Calculated properties

DFT (r2SCAN) gives Ti₃VMo (space group No. 11) a shear modulus of 52.3 GPa, a Young's modulus of 138 GPa, a Poisson ratio of 0.32, a density of 5.96 g/cm³, a hydrostatic bulk modulus of 127 GPa and a universal anisotropy index of 0.05.
DFT (r2SCAN) predicts that Sr₃Ag₂Al₇ (space group No. 166) has a shear modulus of 41.4 GPa, a Young's modulus of 101 GPa, a Poisson ratio of 0.22, a density of 4.23 g/cm³, a hydrostatic bulk modulus of 61.3 GPa and a universal anisotropy index of 0.04.
DFT (r2SCAN) predicts that Pd₈In (space group No. 139) has a shear modulus of 48 GPa and a Young's modulus of 133 GPa.
DFT (r2SCAN) predicts that Li₂EuGeSe₄ (space group No. 121) has a shear modulus of 21.4 GPa, a Young's modulus of 54.0 GPa, a Poisson ratio of 0.26, a density of 4.85 g/cm³, a hydrostatic bulk modulus of 37.2 GPa and a universal anisotropy index of 0.25.
DFT (r2SCAN) gives Ti₂GeN₄ (space group No. 227) a shear modulus of 151 GPa and a Young's modulus of 378 GPa.
DFT (PBEsol) predicts that TcMn₄Os₅ (space group No. 123) has a shear modulus of 182 GPa and a Young's modulus of 453 GPa.
DFT (r2SCAN) predicts that LuMn₆Al₆ (space group No. 44) has a shear modulus of 80 GPa and a Young's modulus of 186 GPa.
DFT (r2SCAN) predicts that Co₃Ni (space group No. 59) has a shear modulus of 112 GPa, a Young's modulus of 288 GPa, a Poisson ratio of 0.29, a density of 9.23 g/cm³, a hydrostatic bulk modulus of 229 GPa and a universal anisotropy index of 0.17.
DFT (r2SCAN) gives palladium silicide (space group No. 139) a shear modulus of 45.0 GPa, a Young's modulus of 124 GPa, a Poisson ratio of 0.38, a density of 8.71 g/cm³, a hydrostatic bulk modulus of 173 GPa and a universal anisotropy index of 0.79. As measured, Pd2Si (hexagonal, large cell, P-62m) has a density of 9.46 g/cm³.
DFT (r2SCAN) gives HfTi₂O (space group No. 65) a shear modulus of 107 GPa, a Young's modulus of 263 GPa, a Poisson ratio of 0.23, a density of 8.31 g/cm³, a hydrostatic bulk modulus of 160 GPa and a universal anisotropy index of 0.11.
DFT (r2SCAN) gives NaGdGeO4 (space group Pnma) a shear modulus of 43.8 GPa, a Young's modulus of 113 GPa, a Poisson ratio of 0.29, a density of 5.28 g/cm³, a hydrostatic bulk modulus of 91.4 GPa and a universal anisotropy index of 0.02.
DFT (r2SCAN) predicts that Ti₃ZnO (space group No. 63) has a shear modulus of 98 GPa and a Young's modulus of 245 GPa.
DFT (r2SCAN) gives Ti₃Si (space group No. 86) a shear modulus of 72.0 GPa, a Young's modulus of 183 GPa, a Poisson ratio of 0.27, a density of 4.35 g/cm³, a hydrostatic bulk modulus of 132 GPa and a universal anisotropy index of 0.05.
DFT (r2SCAN) gives YCuAl (space group P-62m) a shear modulus of 45 GPa and a Young's modulus of 116 GPa.
DFT (r2SCAN) predicts that Ca₂PtCu (space group No. 11) has a shear modulus of 26.8 GPa, a Young's modulus of 69.0 GPa, a Poisson ratio of 0.29, a density of 6.09 g/cm³, a hydrostatic bulk modulus of 53.0 GPa and a universal anisotropy index of 0.23.
DFT (r2SCAN) predicts that Be₂PbSiAs₄ (space group No. 82) has a shear modulus of 48 GPa and a Young's modulus of 118 GPa.
r2SCAN+rVV10 predicts that AlBPN (space group No. 160) has a shear modulus of 128 GPa and a Young's modulus of 310 GPa.
r2SCAN+U gives tetragonal MnV₂O₄ (space group No. 88) a shear modulus of 59.2 GPa, a Young's modulus of 160 GPa, a Poisson ratio of 0.35, a density of 4.72 g/cm³, a hydrostatic bulk modulus of 174 GPa and a universal anisotropy index of 0.47. In the lab, MnV2O4 (cubic spinel, Fd-3m) shows a density of 4.74 g/cm³ (X-ray density).
DFT (r2SCAN) predicts that Ca₂NiCoN₂ (space group No. 136) has a shear modulus of 56 GPa.
DFT (r2SCAN) predicts that Ba₆Mg₂₃ (space group No. 225) has a shear modulus of 17.6 GPa, a Young's modulus of 43.1 GPa, a Poisson ratio of 0.22, a density of 2.61 g/cm³, a hydrostatic bulk modulus of 26.0 GPa and a universal anisotropy index of 0.10.
DFT (r2SCAN) predicts that CoPt3 (space group R-3m) has a shear modulus of 88.3 GPa, a Young's modulus of 237 GPa, a Poisson ratio of 0.34, a density of 18.5 g/cm³, a hydrostatic bulk modulus of 247 GPa and a universal anisotropy index of 1.0.
r2SCAN+rVV10 gives Pd₂SnO₆ (space group No. 12) a shear modulus of 54.2 GPa, a Young's modulus of 135 GPa, a Poisson ratio of 0.24, a density of 6.71 g/cm³, a hydrostatic bulk modulus of 53.5 GPa and a universal anisotropy index of 6.2.
r2SCAN+rVV10 gives Sc₄BiSbTe₂ (space group No. 10) a shear modulus of 40.0 GPa, a Young's modulus of 100 GPa, a Poisson ratio of 0.25, a density of 6.21 g/cm³, a hydrostatic bulk modulus of 68.0 GPa and a universal anisotropy index of 1.2.
r2SCAN+U predicts that BaSr₇Mn₃Ti₅O₂₄ (space group No. 8) has a shear modulus of 121 GPa, a Young's modulus of 297 GPa, a Poisson ratio of 0.23, a density of 5.46 g/cm³, a hydrostatic bulk modulus of 183 GPa and a universal anisotropy index of 0.01.
r2SCAN+rVV10 gives C₈H₁₁NO₇ (space group No. 2) a shear modulus of 12.1 GPa, a Young's modulus of 31.3 GPa, a Poisson ratio of 0.29, a density of 1.75 g/cm³, a hydrostatic bulk modulus of 19.5 GPa and a universal anisotropy index of 7.2.
r2SCAN+rVV10 gives Ag₂₅Bi₃O₁₈ (space group No. 147) a shear modulus of 13 GPa and a Young's modulus of 36 GPa.
DFT (r2SCAN) predicts that BaCuP₂O₇ (space group No. 2) has a shear modulus of 32.9 GPa, a Young's modulus of 84.6 GPa, a Poisson ratio of 0.28, a density of 4.36 g/cm³, a hydrostatic bulk modulus of 56.6 GPa and a universal anisotropy index of 1.8.
DFT (r2SCAN) predicts that HfFeSi (space group No. 62) has a shear modulus of 104 GPa and a Young's modulus of 258 GPa.
DFT (r2SCAN) predicts that Ti₄NiC₂ (space group No. 63) has a shear modulus of 116 GPa, a Young's modulus of 290 GPa, a Poisson ratio of 0.25, a density of 5.26 g/cm³, a hydrostatic bulk modulus of 195 GPa and a universal anisotropy index of 0.10.
DFT (r2SCAN) gives Ca₄Zn₃Ge (space group No. 166) a shear modulus of 23.6 GPa, a Young's modulus of 59.3 GPa, a Poisson ratio of 0.25, a density of 3.70 g/cm³, a hydrostatic bulk modulus of 40.1 GPa and a universal anisotropy index of 1.4.
DFT (PBEsol) gives TaNb₂MoS₂ (space group No. 99) a shear modulus of 84 GPa and a Young's modulus of 203 GPa.
DFT (r2SCAN) predicts that TiPdZnIn (space group No. 216) has a shear modulus of 25.9 GPa, a Young's modulus of 72.9 GPa, a Poisson ratio of 0.41, a density of 8.48 g/cm³, a hydrostatic bulk modulus of 132 GPa and a universal anisotropy index of 20.